PET-OMat-S (machine-learned potential) run on intermetallic Pt4PdNi5 (#123) finished: unit-cell volume = 132.9 Å³, number of atoms in the cell = 10
r²SCAN run on CsLuS2 (cesium lutetium sulfide) (#166) finished: unit-cell volume (hexagonal axes, Z = 3) = 334.9 Å³
PBE+D3(BJ) run on AuInAsCl (P3m1) finished: unit-cell volume (Z = 1) = 116.5 Å³
r2SCAN+rVV10 run on cadmium hydroxyfluoride (#186) finished: unit-cell volume = 91.84 Å³, number of atoms in the cell = 8
r²SCAN run on magnesium carbonate (#198) finished: unit-cell volume = 192.2 Å³, number of atoms in the cell = 20, volume per atom = 9.610 Å³
r2SCAN+U run on MgNi2W3O12 (magnesium nickel tungsten oxide) (#13) finished: unit-cell volume (Z = 2) = 388.4 Å³
r²SCAN run on MnPdRhO6 (manganese palladium rhodium oxide) (#163) finished: unit-cell volume = 177.3 Å³, number of atoms in the cell = 18, volume per atom = 9.850 Å³
HSEsol run on Li2BaTe2 (lithium barium telluride) (#139) finished: unit-cell volume (Z = 2) = 275.2 Å³, volume per atom = 27.52 Å³
PET-OMat-S (machine-learned potential) run on Cu2Ni3Sn2 (C2/m) finished: unit-cell volume (Z = 2) = 224.6 Å³
r2SCANh run on Li4Fe3GaO8 (lithium iron gallium oxide) (#166) finished: unit-cell volume (hexagonal axes) = 429.6 Å³, number of atoms in the cell = 48
PBEsol run on Ge4SSe2Te (#160) (remark: doubtful: it relaxed to a cell whose proportions differ from the given one's by over 8%) finished: unit-cell volume (hexagonal axes) = 533.3 Å³, number of formula units Z = 3, volume per atom = 22.22 Å³
r2SCAN+D4 run on cadmium fluoride (#141) finished: unit-cell volume (12 atoms) = 206.0 Å³